DFT results

r2SCAN meta-GGA predicts that tetragonal LaZrCo (P4/nmm, no. 129) (remark: metallic, and in good metals electrons carry most of the heat) has a Pugh's ratio B/G of 3.00, a longitudinal elastic wave velocity (vl) of 4.07 km/s, a sound velocity vT (shear mode) of 1.96 km/s, an average speed of sound of 2.20 km/s, a Debye characteristic temperature of 233 K and a lower limit of lattice thermal conductivity of 0.56 W m-1 K-1.
r2SCAN meta-GGA predicts that monoclinic Ba2ZnSn2 (C2/m, no. 12) (remark: metallic, and in good metals electrons carry most of the heat) has a Pugh's ratio B/G of 1.48, a longitudinal elastic wave velocity (vl) of 3.36 km/s, a sound velocity vT (shear mode) of 2.00 km/s, an average speed of sound of 2.22 km/s, a Debye characteristic temperature of 205 K and a lower limit of lattice thermal conductivity of 0.40 W m-1 K-1.
r2SCAN meta-GGA predicts that orthorhombic TmNiAl2 (Cmcm, no. 63) (remark: metallic, and in good metals electrons carry most of the heat) has a Pugh's ratio B/G of 1.55, a longitudinal elastic wave velocity (vl) of 5.31 km/s, a sound velocity vT (shear mode) of 3.13 km/s, an average speed of sound of 3.47 km/s, a Debye characteristic temperature of 401 K and a lower limit of lattice thermal conductivity of 0.97 W m-1 K-1.
r²SCAN+U predicts that monoclinic BaMnFeF7 (P21/c, no. 14) has a Pugh's ratio B/G of 2.77, a longitudinal elastic wave velocity (vl) of 4.34 km/s, a sound velocity vT (shear mode) of 2.15 km/s, an average speed of sound of 2.41 km/s, a Debye characteristic temperature of 299 K and a lower limit of lattice thermal conductivity of 0.83 W m-1 K-1.
r2SCAN meta-GGA gives LaMn2Ir3 (P6/mmm) (remark: metallic, and in good metals electrons carry most of the heat) a Pugh's ratio B/G of 2.15, a longitudinal elastic wave velocity (vl) of 4.58 km/s, a sound velocity vT (shear mode) of 2.45 km/s, an average speed of sound of 2.74 km/s, a Debye characteristic temperature of 314 K and a lower limit of lattice thermal conductivity of 0.78 W m-1 K-1.
r2SCAN meta-GGA gives Sc3Au4In (P4/mmm) (remark: metallic, and in good metals electrons carry most of the heat) a Pugh's ratio B/G of 3.62, a longitudinal elastic wave velocity (vl) of 3.69 km/s, a sound velocity vT (shear mode) of 1.66 km/s, an average speed of sound of 1.87 km/s, a Debye characteristic temperature of 208 K and a lower limit of lattice thermal conductivity of 0.54 W m-1 K-1.
r2SCAN meta-GGA predicts that monoclinic Pd2Zn3Al2 (C2/m, no. 12) (remark: metallic, and in good metals electrons carry most of the heat) has a Pugh's ratio B/G of 2.55, a longitudinal elastic wave velocity (vl) of 5.19 km/s, a sound velocity vT (shear mode) of 2.63 km/s, an average speed of sound of 2.95 km/s, a Debye characteristic temperature of 364 K and a lower limit of lattice thermal conductivity of 1.0 W m-1 K-1.
r2SCAN meta-GGA gives tetragonal Ca5Au3 (I4/mcm, no. 140) (remark: metallic, and in good metals electrons carry most of the heat) a Pugh's ratio B/G of 2.66, a longitudinal elastic wave velocity (vl) of 3.24 km/s, a sound velocity vT (shear mode) of 1.62 km/s, an average speed of sound of 1.82 km/s, a Debye characteristic temperature of 179 K and a lower limit of lattice thermal conductivity of 0.39 W m-1 K-1.
r2SCAN meta-GGA gives tetragonal Sc2Zr2SbAs (I4mm, no. 107) (remark: metallic, and in good metals electrons carry most of the heat) a Pugh's ratio B/G of 2.00, a longitudinal elastic wave velocity (vl) of 5.06 km/s, a sound velocity vT (shear mode) of 2.77 km/s, an average speed of sound of 3.09 km/s, a Debye characteristic temperature of 331 K and a lower limit of lattice thermal conductivity of 0.76 W m-1 K-1.
r²SCAN+rVV10 predicts that monoclinic Ba6Sb3P (P21/c, no. 14) has a Pugh's ratio B/G of 2.70, a longitudinal elastic wave velocity (vl) of 2.94 km/s, a sound velocity vT (shear mode) of 1.46 km/s, an average speed of sound of 1.64 km/s, a Debye characteristic temperature of 137 K and a lower limit of lattice thermal conductivity of 0.26 W m-1 K-1.
r2SCAN meta-GGA predicts that cubic La4CoCd (F-43m, no. 216) (remark: metallic, and in good metals electrons carry most of the heat) has a Pugh's ratio B/G of 3.22, a longitudinal elastic wave velocity (vl) of 3.04 km/s, a sound velocity vT (shear mode) of 1.43 km/s, an average speed of sound of 1.61 km/s, a Debye characteristic temperature of 156 K and a lower limit of lattice thermal conductivity of 0.35 W m-1 K-1.
r2SCAN meta-GGA predicts that V2NiPd3 (Pmm2) (remark: metallic, and in good metals electrons carry most of the heat) has a Pugh's ratio B/G of 2.33, a longitudinal elastic wave velocity (vl) of 5.41 km/s, a sound velocity vT (shear mode) of 2.83 km/s, an average speed of sound of 3.16 km/s, a Debye characteristic temperature of 394 K and a lower limit of lattice thermal conductivity of 1.1 W m-1 K-1.
r2SCAN meta-GGA predicts that monoclinic BaAu2(SO4)4 (C2/m, no. 12) has a Pugh's ratio B/G of 1.35, a longitudinal elastic wave velocity (vl) of 3.02 km/s, a sound velocity vT (shear mode) of 1.84 km/s, an average speed of sound of 2.04 km/s, a Debye characteristic temperature of 238 K and a lower limit of lattice thermal conductivity of 0.58 W m-1 K-1.
r2SCAN meta-GGA predicts that trigonal Hf2PdCu3Al2 (P3m1, no. 156) (remark: metallic, and in good metals electrons carry most of the heat) has a Pugh's ratio B/G of 1.94, a longitudinal elastic wave velocity (vl) of 5.16 km/s, a sound velocity vT (shear mode) of 2.85 km/s, an average speed of sound of 3.18 km/s, a Debye characteristic temperature of 380 K and a lower limit of lattice thermal conductivity of 0.97 W m-1 K-1.
r2SCAN meta-GGA gives monoclinic K2ZnP4O12 (Cc, no. 9) a Pugh's ratio B/G of 1.67, a longitudinal elastic wave velocity (vl) of 5.04 km/s, a sound velocity vT (shear mode) of 2.91 km/s, an average speed of sound of 3.23 km/s, a Debye characteristic temperature of 402 K and a lower limit of lattice thermal conductivity of 1.1 W m-1 K-1.
r2SCAN meta-GGA predicts that monoclinic La4PdO7 (C2/m, no. 12) has a Pugh's ratio B/G of 2.23, a longitudinal elastic wave velocity (vl) of 5.40 km/s, a sound velocity vT (shear mode) of 2.86 km/s, an average speed of sound of 3.20 km/s, a Debye characteristic temperature of 382 K and a lower limit of lattice thermal conductivity of 1.0 W m-1 K-1.